DFT results

YAg2GaSi (#63) / BEEF-vdW / unit cell volume 390.5 Å³ / number of atoms in the cell 20 / volume per atom 19.53 Å³
Pd2CdCu3 (#123) / DFT (PBEsol) / unit cell volume 82.23 Å³ / number of formula units Z 1
Mn3Si (#223) / TM (remark: doubtful) / unit cell volume 85.86 Å³ / number of formula units Z 2
KNaPo (#129) / hybrid DFT (HSE06) / unit cell volume (6 atoms) 226.5 Å³